DFT results

gallium nitride channel with an amorphous P<sub>0.5</sub>Si<sub>0.5</sub>O<sub>1.64</sub>N<sub>0.41</sub> dielectric | dielectric-dependent PBE0 (remark: a learned potential made the glass) | theoretical forbidden gap width of the dielectric 7.92 eV
gallium nitride channel with an amorphous NdO<sub>1.09</sub>N<sub>0.27</sub> dielectric | dielectric-dependent PBE0 (remark: a learned potential made the glass; 4f levels left out) | theoretical forbidden gap width of the dielectric 3.363 eV
4H-SiC channel with an amorphous Sc<sub>2</sub>Zr<sub>2</sub>O<sub>7</sub> dielectric | dielectric-dependent PBE0 (remark: a learned potential made the glass) | theoretical forbidden gap width of the dielectric 5.80 eV
gallium nitride channel with an amorphous Mg<sub>0.6</sub>Sr<sub>0.4</sub>O<sub>0.61</sub>N<sub>0.26</sub> dielectric | dielectric-dependent PBE0 (remark: a learned potential made the glass) | theoretical forbidden gap width of the dielectric 2.416 eV
gallium nitride channel with an amorphous Al<sub>0.5</sub>Er<sub>0.5</sub>O<sub>1.09</sub>N<sub>0.27</sub> dielectric | dielectric-dependent PBE0 (remark: a learned potential made the glass; 4f levels left out) | theoretical forbidden gap width of the dielectric 4.95 eV